Formula & Space group & Case & Method & Result & experimental value \\
\hline
1T-NbTe2 & P-3m1 & - & r²SCAN+rVV10 & sizes of spin moments (with spin-orbit coupling, Nb) 0.22 μB & - \\
HfRhBi & F-43m & - & r2SCAN & density 12.58 g/cm³; mean distance to the nearest neighbour 2.760 Å; lattice constant a 6.374 Å; mean distance from the Rh site to its 8 nearest neighbours 2.760 Å & - \\
ScSeTe & P-1 & - & QSGW & theoretical smallest direct gap 1.725 eV & - \\
CsCl-type MgLa & - & - & r2SCAN & density 4.30 g/cm³; energy above competing phases -6 meV/atom; cohesive energy 2.95 eV/atom & - \\
RuCo$_3$Hf$_2$ & R$\bar{3}$m & - & r2SCAN & absorption of a small sphere in water (400 to 700 nm) 11 μm²/μm³; absorption of a small sphere in water (700 to 1350 nm) 3.7 μm²/μm³ & - \\
rock-salt TaN & - & (100) surface plane & r2SCAN & work function 2.85 eV & TaN (phase not stated): work function = 4.3 eV (film, approximate, gate metal) \\
TaSr$_2$NO$_3$ & Cmcm & -1.2% biaxial strain in the (010) plane & r2SCAN & energy relative to the unstrained cell 3.683 meV/atom; mean in-plane stress, positive in tension -3.395 GPa & - \\
C$_{18}$H$_{12}$Cl$_2$N$_2$O & P$\bar{1}$ & - & r²SCAN+rVV10 & mean Bader basin volume (C) 10.3 Å³; mean Bader basin volume (H) 6.2 Å³; mean Bader basin volume (O) 19.9 Å³; mean Bader basin volume (N) 13.6 Å³; mean Bader basin volume (Cl) 29.5 Å³ & - \\